Formula	Symmetry	System	Functional	Remark	Result	experimental value
Bi5 Cs1 S8	C2/m	-	a learned potential, harmonic, on a structure that the potential relaxed and DFT didn't	-	lowest optical phonon at Γ (negative if imaginary) by a learned potential 25 cm⁻¹; highest phonon at Γ without the LO shift by a learned potential 294 cm⁻¹; lowest phonon among the waves that double the cell (negative if imaginary) by a learned potential 7 cm⁻¹; most imaginary phonon (negative, or 0 if there is none) by a learned potential 0 cm⁻¹; top of the phonon spectrum by a learned potential 294 cm⁻¹; mean phonon frequency by a learned potential 132 cm⁻¹	-
Al1 Hf1 N4 Zr2	I-4m2	-	PBEsol	-	lowest optical phonon at the zone centre (negative if imaginary) 68.33 cm⁻¹; resistivity from phonons at 300 K (in the basal plane) 11.38 μΩ cm; resistivity from phonons at 300 K (along c) 43.30 μΩ cm; electron-phonon coupling constant λ 0.454; electrons' mean free path at 300 K 7.913 nm	-
K2PtO2	Immm	-	HSE06	-	calculated least direct gap 3.75 eV	-
Cd1 La1 Se3 Tl1	R3m	-	HSE06	-	calculated band gap 1.90 eV	-
hexagonal molybdenum monophosphide	-	-	r2SCAN	-	resistivity times mean free path, ρλ (in the basal plane) 13.08 10⁻¹⁶ Ω m²; resistivity times mean free path, ρλ (along c) 9.190 10⁻¹⁶ Ω m²	-
Ca3Re2N6	I4/mmm	-	phonons alone in r2SCAN, at 300 K	-	mean free path of electrons at 300 K in r2SCAN 2.5 nm	-
Ag1 F3 Mn1	R3m	-	r2SCAN+U	-	volume 15.2 Å³/atom	-
tricesium antimonide (Cs3Sb)	Pm-3m	-	r2SCAN	-	density 4.27 g/cm³; energy above competing phases 168 meV/atom; cohesive energy 1.51 eV/atom; states at Fermi level 0.77 per eV per atom	Cs3Sb (phase not stated): density = 4.54 g/cm³ (X-ray density)
ZrMoTeO8	P3m1	sheet, 1 layer	PET-OMAD-S+D3(BJ) (machine-learned potential)	-	cleavage energy 0.50 J/m2	-
F1 O2 Se1 Tl1	P21/m	-	vdW-DF-cx	-	density 5.67 g/cm³; energy above competing phases -3 meV/atom	-
Cr3 N1 Sn1	Pm-3m	-	PBE	-	formation energy -0.13 eV/atom	-
C6 Ge1 Si5	P3m1	C_Ge (q = 0) defect, 48-atom cell, chemical potentials of the pure elements	PBE	doubtful: it includes the strain energy of another functional's geometry	formation energy 1.72 eV	-
Ga1 O3 Sb1	R3m	-	HSE06	-	calculated band gap 4.27 eV	-
Ca1 Cd1 Ge2 Li4	R-3m	+2% (0001) biaxial strain	PBE	-	density of states within about 0.2 eV of the Fermi level 0.244 states/eV per atom; energy relative to the unstrained cell 3.117 meV/atom; mean in-plane stress, positive in tension 1.435 GPa	-
Hf1 N2 W1	P-3m1	-	PBE	-	lattice constant a 2.939 Å; lattice constant c 5.884 Å; density 14.72 g/cm³; mean distance to the nearest neighbour 2.229 Å; mean distance from Hf to its 6 nearest neighbours 2.280 Å	-
Al6P5N	P31m	-	PBEsol	-	bulk modulus 99 GPa	-
ZrICl2	Pmmn	-	HSE06	-	calculated band gap 0.99 eV	-
C1 N1 Sc1 Ta1	P4/nmm	-	r2SCAN+rVV10, from the Fermi surface	-	mean plasma frequency 4.93 eV	-
Na1 S5 Sc1 Zn3	P-3m1	temperature: 300	Boltzmann equation in r2SCAN	-	mean lattice thermal conductivity at 300 K by the Boltzmann equation in r2SCAN 6.25 W/(m K)	-
C1 Hf1 N2 Nb2	P-3m1	-	r2SCAN	-	formation energy -1.27 eV/atom	-
CuCo3S4	I-42m	double counting: fixed, kelvin: 600	PBEsol+DMFT at 600 K with a fixed double counting	-	magnetic ions' share of the states at the poorer edge of the gap by DMFT, taken as 0 if there is no gap or a wide band sets it 0.0 %; mean lasting moment of the Co atoms by DMFT 1.1 μB	-
Al1 B1 N1 P1	P3m1	-	PET-OMAD-S (machine-learned potential)	without LO-TO splitting	highest zone-center phonon 824 cm-1	-
Cr1 O3 Ti1	Cmmm	-	r2SCAN+U	-	density 4.49 g/cm³	-
La2Pd2Cu15	C2/m	-	r2SCAN	-	density 8.68 g/cm³; energy above competing phases 45 meV/atom; cohesive energy 4.07 eV/atom; states at Fermi level 0.27 per eV per atom	-